Simulation summary

ZrGe2O6 [C2/c]; r2SCAN; phonon entropy S<sub>ph</sub>(50 K): 14.4 J/(mol K); phonon entropy S<sub>ph</sub>(100 K): 45.9 J/(mol K); phonon entropy S<sub>ph</sub>(200 K): 114.3 J/(mol K); phonon entropy S<sub>ph</sub>(298 K): 171.9 J/(mol K); phonon entropy S<sub>ph</sub>(600 K): 300.6 J/(mol K); phonon entropy S<sub>ph</sub>(1000 K): 407.7 J/(mol K)
Cu1 Rh1 S4 Sn1 [Imma]; r2SCAN; phonon entropy S<sub>ph</sub>(50 K): 14.7 J/(mol K); phonon entropy S<sub>ph</sub>(100 K): 53.2 J/(mol K); phonon entropy S<sub>ph</sub>(200 K): 130.2 J/(mol K); phonon entropy S<sub>ph</sub>(298 K): 189.0 J/(mol K); phonon entropy S<sub>ph</sub>(600 K): 303.8 J/(mol K); phonon entropy S<sub>ph</sub>(1000 K): 391.3 J/(mol K)
K3 S4 V1 [Pnma]; r²SCAN+rVV10; phonon entropy S<sub>ph</sub>(50 K): 38.4 J/(mol K); phonon entropy S<sub>ph</sub>(100 K): 106.4 J/(mol K); phonon entropy S<sub>ph</sub>(200 K): 208.8 J/(mol K); phonon entropy S<sub>ph</sub>(298 K): 278.4 J/(mol K); phonon entropy S<sub>ph</sub>(600 K): 411.2 J/(mol K); phonon entropy S<sub>ph</sub>(1000 K): 511.2 J/(mol K)
Ag1 F4 Na1 [I4/mcm]; r2SCAN; phonon entropy S<sub>ph</sub>(50 K): 15.0 J/(mol K); phonon entropy S<sub>ph</sub>(100 K): 49.8 J/(mol K); phonon entropy S<sub>ph</sub>(200 K): 113.4 J/(mol K); phonon entropy S<sub>ph</sub>(298 K): 161.4 J/(mol K); phonon entropy S<sub>ph</sub>(600 K): 257.4 J/(mol K); phonon entropy S<sub>ph</sub>(1000 K): 331.8 J/(mol K)
CaSn2O3 [Pnma]; r²SCAN+rVV10; phonon entropy S<sub>ph</sub>(50 K): 17.4 J/(mol K); phonon entropy S<sub>ph</sub>(100 K): 48.6 J/(mol K); phonon entropy S<sub>ph</sub>(200 K): 108.0 J/(mol K); phonon entropy S<sub>ph</sub>(298 K): 154.8 J/(mol K); phonon entropy S<sub>ph</sub>(600 K): 249.6 J/(mol K); phonon entropy S<sub>ph</sub>(1000 K): 324.0 J/(mol K)
Ac1 Bi2 K3 S6 [C2/m]; r²SCAN+rVV10; phonon entropy S<sub>ph</sub>(50 K): 64 J/(mol K); phonon entropy S<sub>ph</sub>(100 K): 174 J/(mol K); phonon entropy S<sub>ph</sub>(200 K): 342 J/(mol K); phonon entropy S<sub>ph</sub>(298 K): 452 J/(mol K); phonon entropy S<sub>ph</sub>(600 K): 656 J/(mol K); phonon entropy S<sub>ph</sub>(1000 K): 809 J/(mol K)
fibrous red P; r²SCAN+rVV10; phonon entropy S<sub>ph</sub>(50 K): 2.3 J/(mol K); phonon entropy S<sub>ph</sub>(100 K): 6.4 J/(mol K); phonon entropy S<sub>ph</sub>(200 K): 15.3 J/(mol K); phonon entropy S<sub>ph</sub>(298 K): 22.9 J/(mol K); phonon entropy S<sub>ph</sub>(600 K): 38.6 J/(mol K); phonon entropy S<sub>ph</sub>(1000 K): 50.9 J/(mol K); vs measured: P (phase not stated): standard entropy 5.45 cal/(mol K) (form listed as P, not P4)
Be1 La3 Lu1 S7 [P6<sub>3</sub>]; r2SCAN; phonon entropy S<sub>ph</sub>(50 K): 43 J/(mol K); phonon entropy S<sub>ph</sub>(100 K): 126 J/(mol K); phonon entropy S<sub>ph</sub>(200 K): 270 J/(mol K); phonon entropy S<sub>ph</sub>(298 K): 374 J/(mol K); phonon entropy S<sub>ph</sub>(600 K): 572 J/(mol K); phonon entropy S<sub>ph</sub>(1000 K): 722 J/(mol K)
Heusler Ni<sub>2</sub>TiGa; r2SCAN; phonon entropy S<sub>ph</sub>(50 K): 11.2 J/(mol K); phonon entropy S<sub>ph</sub>(100 K): 40.8 J/(mol K); phonon entropy S<sub>ph</sub>(200 K): 92.8 J/(mol K); phonon entropy S<sub>ph</sub>(298 K): 128.8 J/(mol K); phonon entropy S<sub>ph</sub>(600 K): 196.0 J/(mol K); phonon entropy S<sub>ph</sub>(1000 K): 246.4 J/(mol K)
Ba3 Fe3 O14 Si2 Ta1 [P321]; r²SCAN+U; phonon entropy S<sub>ph</sub>(50 K): 48 J/(mol K); phonon entropy S<sub>ph</sub>(100 K): 150 J/(mol K); phonon entropy S<sub>ph</sub>(200 K): 340 J/(mol K); phonon entropy S<sub>ph</sub>(298 K): 494 J/(mol K); phonon entropy S<sub>ph</sub>(600 K): 833 J/(mol K); phonon entropy S<sub>ph</sub>(1000 K): 1109 J/(mol K)
CuNiF6 [R-3]; r²SCAN+U; phonon entropy S<sub>ph</sub>(50 K): 8.0 J/(mol K); phonon entropy S<sub>ph</sub>(100 K): 36.8 J/(mol K); phonon entropy S<sub>ph</sub>(200 K): 107.2 J/(mol K); phonon entropy S<sub>ph</sub>(298 K): 166.4 J/(mol K); phonon entropy S<sub>ph</sub>(600 K): 291.2 J/(mol K); phonon entropy S<sub>ph</sub>(1000 K): 389.6 J/(mol K)
PdCuAsO [P4/nmm]; r2SCAN; phonon entropy S<sub>ph</sub>(50 K): 15.6 J/(mol K); phonon entropy S<sub>ph</sub>(100 K): 43.2 J/(mol K); phonon entropy S<sub>ph</sub>(200 K): 91.2 J/(mol K); phonon entropy S<sub>ph</sub>(298 K): 125.6 J/(mol K); phonon entropy S<sub>ph</sub>(600 K): 191.6 J/(mol K); phonon entropy S<sub>ph</sub>(1000 K): 241.6 J/(mol K)
O2 Sc2 Se1 [P6<sub>3</sub>/mmc]; r2SCAN; phonon entropy S<sub>ph</sub>(50 K): 4.0 J/(mol K); phonon entropy S<sub>ph</sub>(100 K): 21.5 J/(mol K); phonon entropy S<sub>ph</sub>(200 K): 66.0 J/(mol K); phonon entropy S<sub>ph</sub>(298 K): 103.5 J/(mol K); phonon entropy S<sub>ph</sub>(600 K): 181.5 J/(mol K); phonon entropy S<sub>ph</sub>(1000 K): 243.0 J/(mol K)
F6 Rb2 Rh1 [P-3m1]; r2SCAN; phonon entropy S<sub>ph</sub>(50 K): 41.4 J/(mol K); phonon entropy S<sub>ph</sub>(100 K): 106.2 J/(mol K); phonon entropy S<sub>ph</sub>(200 K): 208.8 J/(mol K); phonon entropy S<sub>ph</sub>(298 K): 282.6 J/(mol K); phonon entropy S<sub>ph</sub>(600 K): 427.5 J/(mol K); phonon entropy S<sub>ph</sub>(1000 K): 540.0 J/(mol K)
B4 Rh5 Sr2 [Fmmm]; r2SCAN; phonon entropy S<sub>ph</sub>(50 K): 20 J/(mol K); phonon entropy S<sub>ph</sub>(100 K): 78 J/(mol K); phonon entropy S<sub>ph</sub>(200 K): 189 J/(mol K); phonon entropy S<sub>ph</sub>(298 K): 276 J/(mol K); phonon entropy S<sub>ph</sub>(600 K): 450 J/(mol K); phonon entropy S<sub>ph</sub>(1000 K): 586 J/(mol K)
Co1 Cu2 O5 Si1 [C2/m]; r²SCAN+U; phonon entropy S<sub>ph</sub>(50 K): 10.8 J/(mol K); phonon entropy S<sub>ph</sub>(100 K): 41.4 J/(mol K); phonon entropy S<sub>ph</sub>(200 K): 108.9 J/(mol K); phonon entropy S<sub>ph</sub>(298 K): 167.4 J/(mol K); phonon entropy S<sub>ph</sub>(600 K): 297.9 J/(mol K); phonon entropy S<sub>ph</sub>(1000 K): 405.9 J/(mol K)